Task: estimate the DFT-r2SCAN result for LaHfCu [P4/nmm].
Answer: bulk modulus 63 GPa